1. L12 titanium trialuminide (100) (Pm-3m), 2 Al termination above TiAl and, on the other side, TiAl termination above 2 Al: r²SCAN average surface energy of the two slab faces 1.58 J/m², mean tensile surface stress τ (in-plane average) 2.3 N/m
2. In2Pt8As (100) (P4/mmm), Pt5As termination above Pt3In2 and, on the other side, Pt3In2 termination above Pt5As: r²SCAN average surface energy of the two slab faces 1.68 J/m², mean tensile surface stress τ (in-plane average) 1.9 N/m
3. Sc2InSe4 (Cmcm), (001) surface, ending in Se over Sc and, on the other side, ending in InSe over Se: r²SCAN average surface energy of the two slab faces 0.32 J/m², mean tensile surface stress τ (in-plane average) -0.5 N/m
4. InGa3As4 (P-43m), (210) surface, ending in As over InGa and, on the other side, ending in As over 2 Ga: r²SCAN+rVV10 average surface energy of the two slab faces 1.02 J/m², mean tensile surface stress τ (in-plane average) 1.8 N/m